Within r²SCAN, MnPdTiSe₄ (manganese palladium titanium selenide) in Cm is found to have a heat capacity Cv at 50 K of 63.0 J/(mol K), a heat capacity Cv at 100 K of 123.2 J/(mol K), a heat capacity Cv at 200 K of 158.2 J/(mol K), a heat capacity Cv at 298 K of 166.6 J/(mol K), a heat capacity Cv at 600 K of 172.9 J/(mol K) and a heat capacity Cv at 1000 K of 173.6 J/(mol K).
Within r²SCAN, Sc2TiO5 in Pnma is found to have a heat capacity Cv at 50 K of 16.8 J/(mol K), a heat capacity Cv at 100 K of 54.4 J/(mol K), a heat capacity Cv at 200 K of 116.8 J/(mol K), a heat capacity Cv at 298 K of 150.4 J/(mol K), a heat capacity Cv at 600 K of 184.0 J/(mol K) and a heat capacity Cv at 1000 K of 193.6 J/(mol K).
Within r²SCAN, NaLaTiO4 in P4/nmm is found to have a heat capacity Cv at 50 K of 28.7 J/(mol K), a heat capacity Cv at 100 K of 70.7 J/(mol K), a heat capacity Cv at 200 K of 118.3 J/(mol K), a heat capacity Cv at 298 K of 141.4 J/(mol K), a heat capacity Cv at 600 K of 163.8 J/(mol K) and a heat capacity Cv at 1000 K of 170.8 J/(mol K).
cuprorivaite (calcium copper silicate) (CaCuSi4O10) was studied in r²SCAN, where its heat capacity Cv at 50 K equals 38 J/(mol K), its heat capacity Cv at 100 K equals 101 J/(mol K), its heat capacity Cv at 200 K equals 197 J/(mol K), its heat capacity Cv at 298 K equals 258 J/(mol K), its heat capacity Cv at 600 K equals 342 J/(mol K) and its heat capacity Cv at 1000 K equals 376 J/(mol K).
Within r²SCAN, Sr₂Fe₂OS₂F₂ in I4/mmm is found to have a heat capacity Cv at 50 K of 48.6 J/(mol K), a heat capacity Cv at 100 K of 119.7 J/(mol K), a heat capacity Cv at 200 K of 182.7 J/(mol K), a heat capacity Cv at 298 K of 203.4 J/(mol K), a heat capacity Cv at 600 K of 218.7 J/(mol K) and a heat capacity Cv at 1000 K of 222.3 J/(mol K).
B2 LaHg was studied in r²SCAN, where its heat capacity Cv at 50 K equals 37.6 J/(mol K), its heat capacity Cv at 100 K equals 46.2 J/(mol K), its heat capacity Cv at 200 K equals 48.8 J/(mol K), its heat capacity Cv at 298 K equals 49.4 J/(mol K), its heat capacity Cv at 600 K equals 49.8 J/(mol K) and its heat capacity Cv at 1000 K equals 49.8 J/(mol K).
Within r²SCAN, Na3Y3(BO3)4 in P63mc is found to have a heat capacity Cv at 50 K of 62 J/(mol K), a heat capacity Cv at 100 K of 176 J/(mol K), a heat capacity Cv at 200 K of 304 J/(mol K), a heat capacity Cv at 298 K of 374 J/(mol K), a heat capacity Cv at 600 K of 475 J/(mol K) and a heat capacity Cv at 1000 K of 517 J/(mol K).
Within r²SCAN, fergusonite terbium niobate (TbNbO4) is found to have a heat capacity Cv at 50 K of 18.0 J/(mol K), a heat capacity Cv at 100 K of 49.2 J/(mol K), a heat capacity Cv at 200 K of 91.2 J/(mol K), a heat capacity Cv at 298 K of 113.4 J/(mol K), a heat capacity Cv at 600 K of 138.0 J/(mol K) and a heat capacity Cv at 1000 K of 145.2 J/(mol K).